Simulation summary

r2SCAN predicts that tetragonal Hf-Rh-In compound Hf4RhIn in P4/mmm has an energy above the hull (EAH) of 0.0 meV atom⁻¹, a cohesive energy per atom of 5.99 eV per atom, a density of states at the Fermi level of 0.57 per eV per atom, a γ_band of 7.98 mJ/(mol K²), a theoretical density of 12.65 g/cm3 and a formation energy with SOC of -0.444 eV per atom.
r2SCAN predicts that orthorhombic Zr-Ni-Pt compound ZrNiPt in Cmcm has an energy above the hull (EAH) of 61 meV atom⁻¹, a cohesive energy per atom of 6.15 eV per atom, a density of states at the Fermi level of 0.66 per eV per atom, a γ_band of 4.68 mJ/(mol K²), a theoretical density of 12.19 g/cm3 and a formation energy with SOC of -0.809 eV per atom.
r2SCAN gives hexagonal Ca-Au-Ga compound CaAuGa in P-6m2 an energy above the hull (EAH) of 30 meV atom⁻¹, a cohesive energy per atom of 3.53 eV per atom, a density of states at the Fermi level of 0.42 per eV per atom, a γ_band of 2.94 mJ/(mol K²), a theoretical density of 7.78 g/cm3 and a formation energy with SOC of -0.762 eV per atom.
r2SCAN gives orthorhombic Cu-Au-In compound Cu6Au5In in Cmmm an energy above the hull (EAH) of 30 meV atom⁻¹, a cohesive energy per atom of 3.63 eV per atom, a density of states at the Fermi level of 0.29 per eV per atom, a γ_band of 8.3 mJ/(mol K²), a theoretical density of 13.84 g/cm3 and a formation energy with SOC of -0.068 eV per atom.
r2SCAN predicts that Sr3Ni2Sn3 in C2/m has an energy above the hull (EAH) of 82 meV atom⁻¹, a cohesive energy per atom of 3.57 eV per atom, a density of states at the Fermi level of 0.55 per eV per atom, a γ_band of 10.32 mJ/(mol K²), a theoretical density of 5.62 g/cm3 and a formation energy with SOC of -0.516 eV per atom.
r2SCAN predicts that YMgRhIn3 in Pmma has an energy above the hull (EAH) of 0.0 meV atom⁻¹, a cohesive energy per atom of 3.67 eV per atom, a density of states at the Fermi level of 0.32 per eV per atom, a γ_band of 4.56 mJ/(mol K²) and a theoretical density of 7.16 g/cm3.
r2SCAN gives NbCo4Pt in F-43m an energy above the hull (EAH) of 30 meV atom⁻¹, a cohesive energy per atom of 5.38 eV per atom, a density of states at the Fermi level of 1.03 per eV per atom, a γ_band of 14.58 mJ/(mol K²), a theoretical density of 11.52 g/cm3 and a formation energy with SOC of -0.205 eV per atom.
r2SCAN gives rhombohedral scandium tin carbide (Sc2SnC) in R-3m an energy above the hull (EAH) of 10 meV atom⁻¹, a cohesive energy per atom of 5.51 eV per atom, a density of states at the Fermi level of 0.37 per eV per atom, a γ_band of 3.52 mJ/(mol K²), a theoretical density of 5.01 g/cm3 and a formation energy with SOC of -0.776 eV per atom.
r²SCAN+U predicts that orthorhombic EuMnO3 (europium manganite) in Pnma has an energy above the hull (EAH) of 0.0 meV atom⁻¹, a density of states at the Fermi level of 0.91 per eV per atom, a γ_band of 10.70 mJ/(mol K²) and a theoretical density of 7.44 g/cm3.
r2SCAN predicts that hexagonal Ba-Sr-In-Al compound Ba4SrInAl5 in P-6m2 has an energy above the hull (EAH) of 0.0 meV atom⁻¹, a cohesive energy per atom of 3.11 eV per atom, a density of states at the Fermi level of 0.75 per eV per atom, a γ_band of 19.5 mJ/(mol K²) and a theoretical density of 4.15 g/cm3.
r2SCAN gives NiPd5Zn6 in Cmmm an energy above the hull (EAH) of 17 meV atom⁻¹, a cohesive energy per atom of 3.35 eV per atom, a density of states at the Fermi level of 0.22 per eV per atom, a γ_band of 6.1 mJ/(mol K²) and a theoretical density of 10.03 g/cm3.
r²SCAN+rVV10 gives BaYAu2Sb2 in P-3m1 an energy above the hull (EAH) of 65 meV atom⁻¹, a cohesive energy per atom of 4.26 eV per atom, a density of states at the Fermi level of 0.48 per eV per atom, a γ_band of 6.84 mJ/(mol K²), a theoretical density of 8.77 g/cm3 and a formation energy with SOC of -0.977 eV per atom.